First-principles data

Cs3RbAl4Cl16 (Pm, no. 6) by r2SCAN -> cell volume V 772.3 Å³, number of formula units Z 1
VGeO4 (I-4, no. 82) by PET-OMat-S (machine-learned potential) -> cell volume V (12 atoms) 230.0 Å³